Tl3Cu2PdBr8 (space group No. 164)
functional: r2SCAN+U+rVV10
total magnetic moment: 0.62 μB per formula unit

LiHf2O3(BO3) (space group No. 14)
functional: r²SCAN
total magnetic moment: 0.00 μB per formula unit

BiGaTi2S6 (space group No. 11)
functional: r²SCAN
total magnetic moment: 2.0 μB per formula unit

Pr2Pd2Cd (space group P4/mbm)
functional: r²SCAN
remark: 4f moments left out
total magnetic moment: 0.00 μB per formula unit

CsGdTe2 (space group No. 194)
functional: DSH
remark: other calculations of this phase find no net moment
total magnetic moment: 7.0 μB per formula unit

VAl5 (space group No. 182)
functional: r²SCAN
total magnetic moment: 0.00 μB per formula unit

LaTiCo (space group No. 129)
functional: r²SCAN
total magnetic moment: 0.00 μB per formula unit

TaPdPt2 (space group No. 59)
functional: LDA
total magnetic moment: 0.00 μB per formula unit

Cu2BeF6 (space group No. 62)
functional: r2SCAN+rVV10
total magnetic moment: 0.00 μB per formula unit

AgAu2O4 (space group No. 88)
functional: r²SCAN
total magnetic moment: 1.00 μB per formula unit

VCo (space group No. 221)
functional: LDA
total magnetic moment: 1.64 μB per formula unit

TiTc2Al2 (space group No. 139)
functional: GGA-PBEsol
total magnetic moment: 0.00 μB per formula unit

YCrB4 (space group No. 55)
functional: r²SCAN
total magnetic moment: 0.00 μB per formula unit

Li4CoIrO6 (space group No. 5)
functional: r2SCAN+U
total magnetic moment: 0.00 μB per formula unit

Cu10Co4MnSn5S20 (space group I-4)
functional: r²SCAN
total magnetic moment: 0.00 μB per formula unit

ThCr2Ge2 (space group No. 139)
functional: optB86b-vdW
total magnetic moment: 0.00 μB per formula unit

PbOs2O6 (space group No. 65)
functional: r²SCAN
total magnetic moment: 0.00 μB per formula unit

ScGe3 (space group Cmcm)
functional: GGA-PBEsol
total magnetic moment: 0.00 μB per formula unit

VCuSi2 (space group No. 129)
functional: r²SCAN
total magnetic moment: 0.00 μB per formula unit

molybdenum trioxide-II
functional: r2SCAN+rVV10
total magnetic moment: 0.00 μB per formula unit

La2Cu2In (space group No. 127)
functional: r²SCAN
total magnetic moment: 0.00 μB per formula unit

gallium ferrite (space group No. 155)
functional: r²SCAN
total magnetic moment: 0.00 μB per formula unit

Y3B2 (space group No. 71)
functional: r²SCAN
total magnetic moment: 0.00 μB per formula unit

NiPt (space group R-3m)
functional: GGA-PBEsol
total magnetic moment: 0.99 μB per formula unit